Simulation summary

| Crystal | Symmetry | Theory | Volume of the unit cell (16 atoms) [Å³] |
|---|---|---|---|
| CuAgZnSiS4 | I-4 | GGA-PBEsol | 301.1 |